Crystal	Space group	Functional	Harmonic heat capacity at 298 K by r2SCAN [J/(mol K)]
Sc5GeTe5	C2/m	r2SCAN+rVV10, harmonic, at constant volume	262
Ge3As2P	C2/m	r2SCAN+rVV10, harmonic, at constant volume	136.8
Ca2ZnSe3	Cc	r2SCAN+rVV10, harmonic, at constant volume	142.2
ScTi5N4	C2/m, monoclinic	r2SCAN, harmonic, at constant volume	188